{"compound": "As1 Si3 Te4 Y8", "space_group": "R-3m", "method": "r2SCAN+rVV10", "volume-normalised absorption cross-section of a small spherical particle in water over 400–700 nm [μm²/μm³]": 14, "volume-normalised absorption cross-section of a small spherical particle in water over 700–1350 nm [μm²/μm³]": 4.5}